| crystal | space group | functional | lattice constant a [Å] | lattice constant c [Å] | density [g/cm³] | mean distance to the nearest neighbour [Å] | β of the conventional cell [°] |
|---|---|---|---|---|---|---|---|
| ordered Tl2Cd0.5Hg0.5Se2 | P2/m | DFT-PBEsol | 6.117 | 11.44 | 8.347 | 2.716 | 90.87 |